First-principles data

When monoclinic Y₂AlN₃ in C2/c is calculated with r2SCAN, the cell volume (Z = 8) is 633.1 Å³.